Computed values

| crystal | space group | method | remark | result |
|---|---|---|---|---|
| strontium ruthenium oxide (SrRuO3) | Imma | vdW-DF-C09 | - | total magnetic moment per formula unit 1.76 μB |
| Ni3GaAs3 | P3m1 | r2SCAN+rVV10 | - | net moment 0.00 μB/formula unit |
| FeScAlCrTe6 | P21/c | r2SCAN+rVV10 | - | total magnetic moment 0.00 μB/formula unit |
| silver zinc platinum oxide (Ag2ZnPtO4) | P-31m | HSE06 | - | net magnetic moment per formula unit 0.00 μB |
| LaMgAl2 intermetallic | I41/amd | r2SCAN | - | magnetic moment 0.00 μB/formula unit |
| AgFeOF2 | F222 | r2SCAN+U | - | net moment per formula unit 0.00 μB |
| zirconium tin antimonide (Zr5Sn3Sb) | P63/mcm | r2SCAN | - | total magnetic moment per formula unit 0.00 μB |
| DyCu4Pb intermetallic | F-43m | r2SCAN | 4f moments left out | net moment 0.00 μB/formula unit |
| HfCoRu2C | P4/mmm | r2SCAN | - | magnetic moment per formula unit 1.15 μB |
| ZrMnAu4 intermetallic | C2/m | PBEsol | another spin order may be lower | total magnetic moment 4.19 μB/formula unit |
| copper aluminum fluoride (CuAlF5) | Pmma | r2SCAN | - | total magnetic moment 0.00 μB per formula unit |
| niobium vanadium sulfide (NbV3S12) | P1 | rev-vdW-DF2 | another spin order may be lower | net moment 0.63 μB/formula unit |